Task: estimate the DFT (r2SCAN) result for Mg₉In₂Ga (space group P4/mmm).
Answer: plasma frequency 7.31 eV, rms Fermi velocity 10.8 ×10⁵ m/s, resistivity times mean free path 10.3 ×10⁻¹⁶ Ω m², lowest plasma frequency 7.12 eV, highest plasma frequency 7.41 eV and resistivity times mean free path along best axis 10.1 ×10⁻¹⁶ Ω m²

Task: estimate the DFT (r2SCAN) result for Pd₆Cu₃In (space group P2₁/m).
Answer: plasma frequency 4.15 eV, rms Fermi velocity 5.95 ×10⁵ m/s, resistivity times mean free path 18.2 ×10⁻¹⁶ Ω m², lowest plasma frequency 3.47 eV, highest plasma frequency 4.53 eV and resistivity times mean free path along best axis 15.7 ×10⁻¹⁶ Ω m²

Q: What does DFT (r2SCAN) give for CaSc2Zr3N6 (space group C2/m)?
A: The plasma frequency is 5.01 eV, the rms Fermi velocity is 7.69 ×10⁵ m/s, the resistivity times mean free path is 15.5 ×10⁻¹⁶ Ω m², the lowest plasma frequency is 4.81 eV, the highest plasma frequency is 5.14 eV and the resistivity times mean free path along best axis is 14.4 ×10⁻¹⁶ Ω m².

Task: estimate the DFT (r2SCAN) result for Mg₃Zr (space group Pm-3m).
Answer: plasma frequency 3.33 eV, rms Fermi velocity 3.62 ×10⁵ m/s and resistivity times mean free path 18.0 ×10⁻¹⁶ Ω m²

Q: What does DFT (r2SCAN) give for MnPd₄Ag₃ (space group I4/mmm)?
A: The plasma frequency is 5.72 eV, the rms Fermi velocity is 8.25 ×10⁵ m/s, the resistivity times mean free path is 13.9 ×10⁻¹⁶ Ω m², the lowest plasma frequency is 5.69 eV, the highest plasma frequency is 5.77 eV and the resistivity times mean free path along best axis is 13.5 ×10⁻¹⁶ Ω m².

Q: What does DFT (r2SCAN) give for Hf₂FeCo (space group Fm-3m)?
A: The plasma frequency is 4.60 eV, the rms Fermi velocity is 5.40 ×10⁵ m/s, the resistivity times mean free path is 12.9 ×10⁻¹⁶ Ω m² and the spin polarisation of current is 55 %.

Task: estimate the DFT (r2SCAN) result for Zr4AsN3 (space group P63/mmc).
Answer: plasma frequency 2.95 eV, rms Fermi velocity 4.96 ×10⁵ m/s, resistivity times mean free path 29.8 ×10⁻¹⁶ Ω m², lowest plasma frequency 2.88 eV, highest plasma frequency 2.99 eV and resistivity times mean free path along best axis 28.3 ×10⁻¹⁶ Ω m²

Task: estimate the DFT (r2SCAN) result for Ca₅La (space group P-6m2).
Answer: plasma frequency 1.22 eV, rms Fermi velocity 2.43 ×10⁵ m/s, resistivity times mean free path 91.9 ×10⁻¹⁶ Ω m², lowest plasma frequency 0.13 eV, highest plasma frequency 1.49 eV and resistivity times mean free path along best axis 61.7 ×10⁻¹⁶ Ω m²

Task: estimate the DFT (r2SCAN) result for Zr2GaAl2 (space group Fdd2).
Answer: plasma frequency 3.12 eV, rms Fermi velocity 4.01 ×10⁵ m/s, resistivity times mean free path 21.2 ×10⁻¹⁶ Ω m², lowest plasma frequency 2.50 eV, highest plasma frequency 3.82 eV and resistivity times mean free path along best axis 14.9 ×10⁻¹⁶ Ω m²

Q: What does DFT (r2SCAN) give for AgPt(PO₄)₂ (space group P-1)?
A: The plasma frequency is 0.93 eV, the rms Fermi velocity is 1.35 ×10⁵ m/s, the resistivity times mean free path is 83.0 ×10⁻¹⁶ Ω m², the lowest plasma frequency is 0.45 eV, the highest plasma frequency is 1.37 eV and the resistivity times mean free path along best axis is 43.4 ×10⁻¹⁶ Ω m².

Task: estimate the DFT (r2SCAN) result for Pr₂AuP₃ (space group Pnma).
Answer: plasma frequency 1.36 eV, rms Fermi velocity 4.32 ×10⁵ m/s, resistivity times mean free path 119 ×10⁻¹⁶ Ω m², lowest plasma frequency 0.85 eV, highest plasma frequency 1.92 eV and resistivity times mean free path along best axis 66.6 ×10⁻¹⁶ Ω m²

Q: What does DFT (r2SCAN) give for BaTiCuAs₂ (space group I-4m2)?
A: The plasma frequency is 2.17 eV, the rms Fermi velocity is 2.59 ×10⁵ m/s, the resistivity times mean free path is 29.1 ×10⁻¹⁶ Ω m², the lowest plasma frequency is 1.53 eV, the highest plasma frequency is 2.43 eV and the resistivity times mean free path along best axis is 23.3 ×10⁻¹⁶ Ω m².

Q: What does DFT (r2SCAN) give for Sc₈Zr₂In (space group C2/m)?
A: The plasma frequency is 1.71 eV, the rms Fermi velocity is 1.49 ×10⁵ m/s, the resistivity times mean free path is 27.1 ×10⁻¹⁶ Ω m², the lowest plasma frequency is 1.59 eV, the highest plasma frequency is 1.80 eV and the resistivity times mean free path along best axis is 25.0 ×10⁻¹⁶ Ω m².

Q: What does DFT (r2SCAN) give for Zr₂MnSi₂ (space group C2/m)?
A: The plasma frequency is 1.89 eV, the rms Fermi velocity is 2.46 ×10⁵ m/s, the resistivity times mean free path is 37.0 ×10⁻¹⁶ Ω m², the lowest plasma frequency is 1.43 eV, the highest plasma frequency is 2.20 eV and the resistivity times mean free path along best axis is 29.5 ×10⁻¹⁶ Ω m².

Q: What does DFT (r2SCAN) give for La₈Ru₂Zn (space group C2/m)?
A: The plasma frequency is 1.90 eV, the rms Fermi velocity is 2.18 ×10⁵ m/s, the resistivity times mean free path is 32.9 ×10⁻¹⁶ Ω m², the lowest plasma frequency is 1.74 eV, the highest plasma frequency is 2.09 eV and the resistivity times mean free path along best axis is 28.5 ×10⁻¹⁶ Ω m².

Task: estimate the DFT (r2SCAN) result for La₂PtAl₆Ge₄ (space group R-3m).
Answer: plasma frequency 3.51 eV, rms Fermi velocity 6.64 ×10⁵ m/s, resistivity times mean free path 27.7 ×10⁻¹⁶ Ω m², lowest plasma frequency 1.96 eV, highest plasma frequency 4.07 eV and resistivity times mean free path along best axis 21.0 ×10⁻¹⁶ Ω m²

Task: estimate the DFT (r2SCAN) result for La₂NiGa₇ (space group I4₁md).
Answer: plasma frequency 3.48 eV, rms Fermi velocity 6.17 ×10⁵ m/s, resistivity times mean free path 27.1 ×10⁻¹⁶ Ω m², lowest plasma frequency 3.36 eV, highest plasma frequency 3.54 eV and resistivity times mean free path along best axis 26.5 ×10⁻¹⁶ Ω m²

Task: estimate the r²SCAN+rVV10 result for CaInBi₄ (space group Cmcm).
Answer: plasma frequency 5.51 eV, rms Fermi velocity 8.21 ×10⁵ m/s, resistivity times mean free path 14.6 ×10⁻¹⁶ Ω m², lowest plasma frequency 5.04 eV, highest plasma frequency 5.94 eV and resistivity times mean free path along best axis 12.5 ×10⁻¹⁶ Ω m²

Task: estimate the DFT (r2SCAN) result for Ti₂CSb (space group R-3m).
Answer: plasma frequency 5.41 eV, rms Fermi velocity 4.76 ×10⁵ m/s, resistivity times mean free path 8.71 ×10⁻¹⁶ Ω m², lowest plasma frequency 3.52 eV, highest plasma frequency 6.15 eV and resistivity times mean free path along best axis 6.89 ×10⁻¹⁶ Ω m²

Task: estimate the DFT (r2SCAN) result for Zr₃Co₂In₂ (space group Cmmm).
Answer: plasma frequency 2.65 eV, rms Fermi velocity 3.58 ×10⁵ m/s, resistivity times mean free path 27.8 ×10⁻¹⁶ Ω m², lowest plasma frequency 1.53 eV, highest plasma frequency 3.17 eV and resistivity times mean free path along best axis 21.5 ×10⁻¹⁶ Ω m²

Q: What does DFT (r2SCAN) give for Mg₃In₂Bi (space group P4/mmm)?
A: The plasma frequency is 8.11 eV, the rms Fermi velocity is 12.5 ×10⁵ m/s, the resistivity times mean free path is 9.89 ×10⁻¹⁶ Ω m², the lowest plasma frequency is 6.65 eV, the highest plasma frequency is 8.75 eV and the resistivity times mean free path along best axis is 8.93 ×10⁻¹⁶ Ω m².

Task: estimate the DFT (r2SCAN) result for YNi₂Ge (space group P6₃/mmc).
Answer: plasma frequency 5.21 eV, rms Fermi velocity 5.43 ×10⁵ m/s, resistivity times mean free path 10.8 ×10⁻¹⁶ Ω m², lowest plasma frequency 4.28 eV, highest plasma frequency 5.62 eV and resistivity times mean free path along best axis 9.27 ×10⁻¹⁶ Ω m²

Task: estimate the r²SCAN+rVV10 result for HgSn3SbP (space group P21/m).
Answer: plasma frequency 3.70 eV, rms Fermi velocity 6.83 ×10⁵ m/s, resistivity times mean free path 26.8 ×10⁻¹⁶ Ω m², lowest plasma frequency 3.05 eV, highest plasma frequency 4.08 eV and resistivity times mean free path along best axis 22.2 ×10⁻¹⁶ Ω m²

Q: What does r²SCAN+rVV10 give for NiSbSe₄ (space group P2/m)?
A: The plasma frequency is 2.23 eV, the rms Fermi velocity is 3.69 ×10⁵ m/s, the resistivity times mean free path is 39.9 ×10⁻¹⁶ Ω m², the lowest plasma frequency is 1.97 eV, the highest plasma frequency is 2.66 eV and the resistivity times mean free path along best axis is 30.6 ×10⁻¹⁶ Ω m².